Simulation summary

crystal  space group  case  functional  remark  result
HfRhCuSn  F4̄3m  -  r2SCAN  -  Im ε_inter at ħω = 0.5 eV 0.01; Im ε_inter at ħω = 0.75 eV 0.03; Im ε_inter at ħω = 1 eV 3.2; Im ε_inter at ħω = 1.25 eV 33; Im ε_inter at ħω = 1.5 eV 49; Im ε_inter at ħω = 2 eV 16
Mg₆InSn  P4/mmm  -  r2SCAN  -  σ_abs/V for a small spherical nanoparticle in water at λ = 400–700 nm 8.0 μm²/μm³; σ_abs/V for a small spherical nanoparticle in water at λ = 700–1350 nm 3.0 μm²/μm³
V₉Cu  Cmmm  -  r2SCAN  -  real part ε1 of the complex permittivity for 633 nm light 0.62; absorptive part ε2 of the complex permittivity for 633 nm light 20
Ba2ZnGe3  Fmmm  -  r2SCAN  -  plasma frequency ωp 3.00 eV; RMS Fermi velocity 4.46 ×10⁵ m/s; ρ·λ 27.8 ×10⁻¹⁶ Ω m²; minimum unscreened plasma frequency 1.33 eV; ħω_p (max) 3.75 eV; best-axis ρλ 18.7 ×10⁻¹⁶ Ω m²
AgScSnS₄  Imma  temperature: 300 K  r2SCAN  -  cubic anharmonic force as a percentage of the harmonic force at classical thermal displacements 20; four-phonon percentage of the total scattering rate of heat-carrying phonons 10; percentage contribution of tunneling to thermal conductivity 11
Ag₂FeNpO₆  C2/m  -  HSE06  -  calculated band-gap energy 1.97 eV
Cs₂MoOBr₅  I4mm  constrained to the Cs₂MoOCl₅ lattice  r2SCAN  -  lowest optical phonon frequency at Γ (imaginary shown as negative) 16.27 1/cm
B2 TiRe(100)/rhombohedral Y₆WO₁₂(011̄2) stack  -  -  r²SCAN+rVV10 with HSE06 band edges  this method failed a lab check: a barrier's change between two metals on one substrate  barrier height ΦBn 0.59 eV; barrier height ΦBp 3.82 eV
AcSnF₇  P2₁  -  r2SCAN  -  electron band mass 0.73 m₀
CoTeI  C2/m  nanosheet, 3 monolayers  LDA+U  -  cleaving energy 0.15 J m⁻²
Pd₆S  P3̄1c  -  r2SCAN  -  shear modulus 32 GPa; elastic modulus (E) 89 GPa
ordered Hg₀.₂₅Cd₀.₇₅S  P4̄3m  F atom occupying a S lattice site (F_{S}), defect formation energy minimized over growth conditions  r²SCAN+rVV10 with HSE06 band edges  further charges may be stable  formation energy at the VBM for charge state +1 -0.17 eV; formation energy at the VBM for charge state -1 2.96 eV
calcium difluoride (CaF₂)  Fm3̄m  Y atom occupying a Ca lattice site neighboring a Na atom occupying a Ca lattice site (Y_{Ca}–Na_{Ca})  HSE06  the host may rearrange around Na_Ca–Y_Ca(-2)  metastable transition level ε(-1/-2) measured from the VBM 9.10 eV; metastable transition level ε(-1/-2) measured down from the CBM 0.35 eV
ordered Hf₀.₅Ti₁.₅Mn  P4/mmm  -  r2SCAN  -  unscreened free-electron (Drude) plasma energy 4.46 eV; minimum unscreened plasma energy over polarizations 2.75 eV; lowest plasmon frequency 17.55 eV; negative of the ratio of the real to the imaginary part of the permittivity at 633 nm 0.05; solar energy absorption of an opaque layer 41 %; visible transmittance T_vis at a film thickness of 10 nm 33 %
Sc₄Ga₂Al₅  P2/m  -  r2SCAN  -  second-order elastic constant C11 177 GPa; second-order elastic constant C12 51.3 GPa; second-order elastic constant C13 44.1 GPa; second-order elastic constant C22 113 GPa; second-order elastic constant C23 66.5 GPa; second-order elastic constant C33 168 GPa
GdV(PO₄)₂  C2  temperature: 600 K  r²SCAN+U  -  cubic anharmonic force as a percentage of the harmonic force at classical thermal displacements 19; four-phonon percentage of the total scattering rate of heat-carrying phonons 14; percentage contribution of tunneling to thermal conductivity 27